Computed values

We ran r2SCAN+rVV10 on Ni(001) on CaSnO3(001) (orthorhombic perovskite structure) and found that its spacing is 1.11 Å.

We ran r2SCAN+rVV10 on the rock salt-type KCl (110)–Cu (001) interface and found that its spacing is 2.62 Å.

We ran r2SCAN+rVV10 on the scheelite-type SrMoO4 (112)–Cu (111) interface and found that its spacing is 1.52 Å.

We ran r2SCAN+rVV10 on the ζ-Fe2N-type Mo2C (101)–Cd (0001) interface and found that its spacing is 1.98 Å.

When the HfO2 (110) (polar orthorhombic hafnia type)–Ba (110) interface is calculated with r2SCAN+rVV10, the spacing is 2.10 Å.

When the Al-terminated 211 MAX-type Ta2AlC (0001)–Pd (111) interface is calculated with r2SCAN+rVV10, the spacing is 2.04 Å.

When the fluorite-type ThO2 (110)–Sn (100) interface is calculated with r2SCAN+rVV10, the spacing is 2.75 Å.

When CuPd(110) on Al2O3(0001) (corundum structure) is calculated with r2SCAN+rVV10, the spacing is 1.97 Å.

We ran r2SCAN+rVV10 on the GeO2 (100) (rutile type)–Ag (111) interface and found that its spacing is 2.43 Å.

We ran r2SCAN+rVV10 on Pd(111) on Sr-ended SrHfO3(101) (orthorhombic perovskite structure) and found that its spacing is 2.39 Å.

When Ba(110) on TiC(110) (rock salt structure) is calculated with r2SCAN+rVV10, the spacing is 2.24 Å.